First-principles data

trigonal Ru3WN4 [P3m1], lattice fixed to that of WMo3N4 / HSE06 / computed bandgap energy 0.00 eV
monoclinic SnPmCsS3 [P2_1/m] / HSE06 (remark: 4f levels left out) / computed bandgap energy 1.75 eV